Calculated properties

strained cells' stresses (r2SCAN+rVV10) gives In₄S₃ [Pnnm, no. 58] (temperature: 600, carriers: holes, doping: 19) a longitudinal modulus, as AMSET was given it of 63 GPa.
strained cells' stresses (r2SCAN+rVV10) predicts that InSb₃Se₆ [P2₁/m, no. 11] has a longitudinal modulus, as AMSET was given it of 50 GPa.
strained cells' stresses (r2SCAN+rVV10) predicts that HfSn2Se4 [Pbam] (temperature: 900, bands: hse06, carriers: electrons, doping: 19) has a longitudinal modulus, as AMSET was given it of 37 GPa.
strained cells' stresses (r2SCAN) gives Be₂GeSiAs₄ [I4̄, no. 82] a longitudinal modulus, as AMSET was given it of 153 GPa.
strained cells' stresses (r2SCAN+rVV10) predicts that AgHg₂AlSe₄ [I4̄2m, no. 121] has a longitudinal modulus, as AMSET was given it of 75 GPa.
strained cells' stresses (r2SCAN+rVV10) predicts that CaBi₂Se₄ [R3̄m, no. 166] (temperature: 900, carriers: electrons, doping: 19) has a longitudinal modulus, as AMSET was given it of 66 GPa.
strained cells' stresses (r2SCAN+rVV10) gives clinopyroxene magnesium metagermanate [C2/c, no. 15] a longitudinal modulus, as AMSET was given it of 234 GPa.
strained cells' stresses (r2SCAN+rVV10) gives Zn2GeTe4 [I-42m] a longitudinal modulus, as AMSET was given it of 61 GPa.
strained cells' stresses (r2SCAN+rVV10) gives SnGeS₂ [P2₁/m, no. 11] a longitudinal modulus, as AMSET was given it of 62 GPa.
strained cells' stresses (r2SCAN+rVV10) gives SnGeSeS [Pmc2₁, no. 26] (temperature: 900, bands: hse06, carriers: holes, doping: 19) a longitudinal modulus, as AMSET was given it of 62 GPa.
strained cells' stresses (r2SCAN) gives CuGa₃As₂Te₂ [C2, no. 5] (temperature: 600, bands: hse06, carriers: electrons, doping: 19) a longitudinal modulus, as AMSET was given it of 107 GPa.
strained cells' stresses (r2SCAN+rVV10) predicts that Sn₂SbTe₂ [R3m, no. 160] (temperature: 300, bands: hse06, carriers: electrons, doping: 19) has a longitudinal modulus, as AMSET was given it of 67 GPa.
strained cells' stresses (r2SCAN+rVV10) gives HfSe2 [P-3m1] (temperature: 600, bands: hse06, carriers: holes, doping: 19) a longitudinal modulus, as AMSET was given it of 68 GPa.
strained cells' stresses (r2SCAN+rVV10) gives Sr2SbBr [R-3m] a longitudinal modulus, as AMSET was given it of 48 GPa.